First-principles data

[PBEsol] CdSnS2 (cadmium tin sulfide) (P-6m2): mean density of states in a window of roughly ±0.2 eV centred on E_F = 0.115 states/eV per atom, shear modulus (VRH average) = 9.88 GPa, VRH-averaged elastic modulus E = 27.93 GPa, Poisson's ratio (Voigt–Reuss–Hill average) = 0.414
[HSE06] antifluorite Li2Te, +2.4% uniaxial strain along [111], other dimensions held: calculated minimum vertical band gap = 3.827 eV